Calculated properties

At the r2SCAN+rVV10 level, PdGeS3 (space group Cmc21) shows a convex hull distance ΔE_hull of 75 meV per atom, a cohesive energy per atom of 3.90 eV per atom and a mass density of 4.26 g/cc. In experiments on PdGeS3 (monoclinic), the density is 4.298 g/cm³ (X-ray density).